Simulation summary

| Formula | Symmetry | Method | Result |
|---|---|---|---|
| cubic Rb2TlSbO3 | #198 | r2SCAN | density ρ 5.44 g/cm^3; decomposition energy (negative if stable) -25 meV per atom; atomization energy per atom 3.56 eV per atom |
| RbClO4 | C2/m | r2SCAN | net magnetization 0.00 μ_B/atom |